Calculated properties

Within DFT-r2SCAN, NiMo6Te8 (P1) is found to have a total spin moment per formula unit of 0.00 μB.